Calculated properties

## IrCuGa$_4$ (space group I422, no. 97)
PET-OMat-S (machine-learned potential) results
cell volume V (12 atoms): 191.3 Å³
volume per atom: 15.94 Å³

## rubidium hexafluorozirconate (space group P-3m1, no. 164)
DFT-r2SCAN results
cell volume V (Z = 1): 154.9 Å³

## Sr$_2$TiSnO$_6$ (space group P4/mmm, no. 123)
DFT-PBEsol results
cell volume V (Z = 1): 126.2 Å³

## Fe$_3$Co$_2$NiGe$_3$ (space group Amm2, no. 38)
r²SCAN+rVV10 results
cell volume V: 221.5 Å³
number of atoms in the cell: 18